| Compound | Space group | Functional | Interband absorption edge [eV] | Percentage of solar radiation absorbed by an opaque slab [%] | Fraction of daylight transmitted by a 10-nm-thick film [%] | Hyperbolic window width [eV] | Absorptive part ε_2 of the interband dielectric function averaged from 800 to 2500 nm |
|---|---|---|---|---|---|---|---|
| InTe-I | - | r2SCAN+rVV10 | 1.10 | 58 | 26 | 0.00 | 1.2 |
| NiRaH₄ | Cmcm | DFT (r2SCAN) | 0.42 | 74 | 53 | 0.00 | 2.6 |
| Tl₂Se | P3̄m1 | r2SCAN+rVV10 | 1.05 | 57 | 28 | 0.00 | 2.2 |